DFT results

1. Nb₂MoAl (#131): HSE06 heat of formation -0.24 eV per atom
2. ilmenite-type TlSbO₃, T = 600 K: r2SCAN+rVV10 cutoff frequency for 50% of the phonon heat transport in 100 nm grains 120 cm⁻¹, cutoff frequency for 90% of the phonon heat transport in 100 nm grains 315 cm⁻¹
3. Nb₄Au₃ (#191): PET-MAD-S 1.6 (machine-learned potential) lowest ω_opt(Γ) (< 0 if imaginary) 54.36 cm⁻¹
4. BaPt(SO4)2 (C2/m): r2SCAN F_vib(50 K) 88 meV/atom, F_vib(100 K) 85 meV/atom, F_vib(200 K) 73 meV/atom, F_vib(298 K) 54 meV/atom, F_vib(600 K) -34 meV/atom, F_vib(1000 K) -202 meV/atom